* Sr(OH)I (Pnma, #62), n-type carriers: HSE06 with spin–orbit coupling Seebeck coefficient S at T = 600 K and doping concentration 1e+18 cm⁻³ -433 μV K⁻¹, Seebeck coefficient S at T = 600 K and doping concentration 1e+19 cm⁻³ -240 μV K⁻¹, Seebeck coefficient S at T = 600 K and doping concentration 1e+20 cm⁻³ -88 μV K⁻¹
* TaSe3 (P2_1/m, #11), n-type carriers: HSE06 with spin–orbit coupling Seebeck coefficient S at T = 600 K and doping concentration 1e+18 cm⁻³ 16 μV K⁻¹, Seebeck coefficient S at T = 600 K and doping concentration 1e+19 cm⁻³ 12 μV K⁻¹, Seebeck coefficient S at T = 600 K and doping concentration 1e+20 cm⁻³ -31 μV K⁻¹, Seebeck coefficient S at T = 600 K and doping concentration 1e+21 cm⁻³ -16 μV K⁻¹
* Li5NbO5 (C2/c, #15), n-type carriers: HSE06 with spin–orbit coupling Seebeck coefficient S at T = 600 K and doping concentration 1e+18 cm⁻³ -583 μV K⁻¹, Seebeck coefficient S at T = 600 K and doping concentration 1e+19 cm⁻³ -386 μV K⁻¹, Seebeck coefficient S at T = 600 K and doping concentration 1e+20 cm⁻³ -202 μV K⁻¹, Seebeck coefficient S at T = 600 K and doping concentration 1e+21 cm⁻³ -88 μV K⁻¹
* La4N2Te2Se (C2/m, #12), p-type conduction: r²SCAN with spin–orbit coupling (remark: The undoped crystal's own electrons and holes change the coefficient by 10 μV/K or more up to 10¹⁸ per cm³ at 900 K, and the second set's often at heavier doping and lower temperature too. Those values hang on the gap, and on giving electrons and holes the same relaxation time. r2SCAN usually makes a gap too narrow. HSE06 gives these bands a gap of 1.21 eV) Seebeck coefficient S at T = 600 K and doping concentration 1e+18 cm⁻³ 587 μV K⁻¹, Seebeck coefficient S at T = 600 K and doping concentration 1e+19 cm⁻³ 392 μV K⁻¹, Seebeck coefficient S at T = 600 K and doping concentration 1e+20 cm⁻³ 211 μV K⁻¹, Seebeck coefficient S at T = 600 K and doping concentration 1e+21 cm⁻³ 80 μV K⁻¹